Calculations on Nb<sub>3</sub>Te<sub>2</sub> (I4/mmm, #139) with PBEsol+DMFT at 600 K with a fixed double counting, paramagnetic yield a paramagnet's gap by DMFT of 0.0 eV, a mass enhancement by DMFT of 1.09, an electronic heat capacity coefficient γ by DMFT, per formula unit of 6.0 mJ/(mol K²), an instantaneous local moment by DMFT of 1.746 μB and a lasting local moment by DMFT of 0.10 μB.